Calculated properties

Task: estimate the DFT (r2SCAN) result for Ca2N (Fd-3m, no. 227).
Answer: 3d-projected local density of states at the Fermi level per eV per calcium atom 0.053 and 2p-projected local density of states at the Fermi level per eV per nitrogen atom 0.012

Task: estimate the DFT (r2SCAN) result for Zr2Pt (Pnma, no. 62).
Answer: 4d-projected local density of states at the Fermi level per eV per zirconium atom 0.97 and 5d-projected local density of states at the Fermi level per eV per platinum atom 0.21

Q: What does DFT (r2SCAN) give for NbVZn4 (F-43m, no. 216)?
A: The 4d-projected local density of states at the Fermi level per eV per niobium atom is 1.80, the 3d-projected local density of states at the Fermi level per eV per vanadium atom is 1.68 and the 3d-projected local density of states at the Fermi level per eV per zinc atom is 0.020.

Task: estimate the DFT (r2SCAN) result for ordered Mg0.4Zn0.6 (Cmce, no. 64).
Answer: 3d-projected local density of states at the Fermi level per eV per zinc atom 0.004

Q: What does DFT (r2SCAN) give for Cu2Au7Al2 (C2/m, no. 12)?
A: The 3d-projected local density of states at the Fermi level per eV per copper atom is 0.098, the 5d-projected local density of states at the Fermi level per eV per gold atom is 0.088 and the 3p-projected local density of states at the Fermi level per eV per aluminum atom is 0.40.

Task: estimate the DFT (r2SCAN) result for Ru3CuAl4 (Pmmm, no. 47).
Answer: 4d-projected local density of states at the Fermi level per eV per ruthenium atom 0.35, 3d-projected local density of states at the Fermi level per eV per copper atom 0.034 and 3p-projected local density of states at the Fermi level per eV per aluminum atom 0.12

Task: estimate the DFT (r2SCAN) result for Y2Mn2Co15 (R-3m).
Answer: 4d-projected local density of states at the Fermi level per eV per yttrium atom 0.33, 3d-projected local density of states at the Fermi level per eV per manganese atom 0.26 and 3d-projected local density of states at the Fermi level per eV per cobalt atom 0.55

Task: estimate the DFT (r2SCAN) result for LaCu9Al4 (I4/mcm).
Answer: 5d-projected local density of states at the Fermi level per eV per lanthanum atom 1.02, 4f-projected local density of states at the Fermi level per eV per lanthanum atom 0.099, 3d-projected local density of states at the Fermi level per eV per copper atom 0.13 and 3p-projected local density of states at the Fermi level per eV per aluminum atom 0.63

Task: estimate the DFT (r2SCAN) result for TiV2Sn (Ama2, no. 40).
Answer: 3d-projected local density of states at the Fermi level per eV per titanium atom 1.08, 3d-projected local density of states at the Fermi level per eV per vanadium atom 0.81, 5s-projected local density of states at the Fermi level per eV per tin atom 0.012 and 5p-projected local density of states at the Fermi level per eV per tin atom 0.11

Task: estimate the DFT (r2SCAN) result for YbGaAl (P6_3/mmc, no. 194).
Answer: 5d-projected local density of states at the Fermi level per eV per ytterbium atom 0.54, 4f-projected local density of states at the Fermi level per eV per ytterbium atom 0.93, 4s-projected local density of states at the Fermi level per eV per gallium atom 0.012, 4p-projected local density of states at the Fermi level per eV per gallium atom 0.24 and 3p-projected local density of states at the Fermi level per eV per aluminum atom 0.20

Task: estimate the DFT (r2SCAN) result for SrMg2Rh2B (P4/mmm, no. 123).
Answer: 4d-projected local density of states at the Fermi level per eV per strontium atom 1.02, 4d-projected local density of states at the Fermi level per eV per rhodium atom 0.23 and 2p-projected local density of states at the Fermi level per eV per boron atom 0.23

Q: What does DFT (r2SCAN) give for Zn3Sn (P-1, no. 2)?
A: The 3d-projected local density of states at the Fermi level per eV per zinc atom is 0.007, the 5s-projected local density of states at the Fermi level per eV per tin atom is 0.043 and the 5p-projected local density of states at the Fermi level per eV per tin atom is 0.38.

Task: estimate the DFT (r2SCAN) result for V4Mo3Rh (Pmmm, no. 47).
Answer: 3d-projected local density of states at the Fermi level per eV per vanadium atom 0.59, 4d-projected local density of states at the Fermi level per eV per molybdenum atom 0.50 and 4d-projected local density of states at the Fermi level per eV per rhodium atom 0.51

Q: What does r²SCAN+rVV10 give for Sb3TeSe6 (P2_1/m, no. 11)?
A: The 5s-projected local density of states at the Fermi level per eV per antimony atom is 0.003, the 5p-projected local density of states at the Fermi level per eV per antimony atom is 0.068, the 5s-projected local density of states at the Fermi level per eV per tellurium atom is 0.013, the 5p-projected local density of states at the Fermi level per eV per tellurium atom is 0.26 and the 4p-projected local density of states at the Fermi level per eV per selenium atom is 0.047.

Q: What does DFT (r2SCAN) give for Nb4Mo3Rh (Pmmm, no. 47)?
A: The 4d-projected local density of states at the Fermi level per eV per niobium atom is 0.44, the 4d-projected local density of states at the Fermi level per eV per molybdenum atom is 0.71 and the 4d-projected local density of states at the Fermi level per eV per rhodium atom is 0.63.

Task: estimate the DFT (r2SCAN) result for CrFeSb (F-43m).
Answer: 3d-projected local density of states at the Fermi level per eV per chromium atom 0.52, 3d-projected local density of states at the Fermi level per eV per iron atom 1.00, 5s-projected local density of states at the Fermi level per eV per antimony atom 0.015 and 5p-projected local density of states at the Fermi level per eV per antimony atom 0.17